DFT results

At the HISS+SOC level, Ta4Cr2C3 in P3m1, No. 156 shows an atomic volume of 12.2 Å³ per atom.
According to r²SCAN, Cm3SiS6Cl in P2_1, No. 4 has a 3p-projected electron count per Cl site in the occupied bands of 5.3 and a Cl 3p-band center vs. VBM (occupied states) of -4.10 eV.
According to DD-r2SCANH, wurtzite magnesium monosulfide has a minimum direct energy gap less the fundamental gap with the dielectric-dependent hybrid DD-r²SCANH of 0.00 eV.
According to r2SCAN+rVV10, pyrite-type manganese ditelluride has a per-axis rms displacement of Mn atoms from equilibrium at 0 K of 0.052 Å and a per-axis rms displacement of Te atoms from equilibrium at 0 K of 0.040 Å.
At the r²SCAN level, Hf3FeSi3 in C2/m shows a 5d-projected electron count per Hf site in the occupied bands of 3.2, a hafnium 5d band centre (filled states only, Fermi level at zero) of -2.60 eV, a 3d-projected electron count per Fe site in the occupied bands of 7.0, an iron 3d band centre (filled states only, Fermi level at zero) of -2.14 eV, a 3p-projected electron count per Si site in the occupied bands of 3.0 and a silicon 3p band centre (filled states only, Fermi level at zero) of -3.88 eV.
According to HSE06+D3, ordered In0.875Ga0.125Te0.375Se0.625 in P3m1, No. 156 has a cell length a of 4.104 Å, a unit-cell edge length c of 34.90 Å, a density of 5.386 g cm⁻³, a nearest-neighbor distance averaged over all atoms of 2.693 Å, a shortest Ga–neighbor distance in the first coordination shell of 2.574 Å and a d_max from Ga to its first coordination shell of 2.632 Å.
At the r²SCAN level, ScMg2Zn3 in P-3m1, No. 164 shows a hyperbolic bandwidth of 0.00 eV and an interband ε2 averaged over 800–2500 nm of 51.
According to HSE06, Sr2SiO3Cl2(101) in I4/m, No. 87 (Sr termination above OCl, from the bulk band edges) has a surface EA of 0.09 eV.
At the r²SCAN level, SrGa2Si2O8 feldspar (remark: without LO-TO splitting) shows a highest Γ-point phonon frequency of 1080 1/cm.
At the r²SCAN level, Zr2CoZn in P4/mmm shows a shear modulus of elasticity of 55.5 GPa, a tensile modulus of 145 GPa, a Poisson's ratio of 0.30, a density of 7.29 g cm⁻³, an inverse volume compressibility of 122 GPa and a universal anisotropic index of 0.28.
According to r²SCAN, Mn2B3 in Cmcm, No. 63 has a manganese 3d density of states at the Fermi energy per eV per manganese atom of 0.80 and a boron 2p density of states at the Fermi energy per eV per boron atom of 0.15.
According to r²SCAN, Sc3CP(110) in Cmcm, No. 63 (film thickness 10.0 Å) has a nearest-neighbor distance averaged over all atoms of 2.287 Å, a separation of the film's two opposite outermost atomic planes of 8.866 Å and a closest atom–atom distance of 2.097 Å.